Computed values

Ca2Si2AsP3 in C2 was studied in DFT (r2SCAN), where its total magnetic moment per formula unit equals 0.00 μB.

Within r²SCAN+rVV10, Sn2KSe4 in Cm is found to have a total spin moment of 0.00 μB/formula unit.

Within PBEsol+U, half-Heusler PbAuDy (remark: another spin order may be lower) is found to have a net magnetic moment of 4.89 μB per formula unit.

Within r²SCAN+rVV10, ZnSeF6 in P-31c is found to have a total magnetic moment of 0.00 μB per formula unit.